Simulation summary

PbGe3STe2Se (space group Cm) | PBEsol | theoretical density 6.583 g/cm^3 | ⟨dNN⟩ 2.707 Å | a 14.06 Å | length of lattice vector b 4.094 Å | lattice parameter c 6.998 Å | β angle of the conventional unit cell 97.63 °